crystal & symmetry & case & theory & peak thermoelectric power factor per relaxation time at room temperature [×10¹⁰ W/(m K² s)] & peak thermoelectric power factor per relaxation time at 600 K [×10¹⁰ W/(m K² s)] & peak thermoelectric power factor per relaxation time at 900 K [×10¹⁰ W/(m K² s)] \\
\hline
double perovskite Ba2YTaO6 & No. 225 & n-type carriers & r2SCAN with spin–orbit coupling & 20 & 56 & 91 \\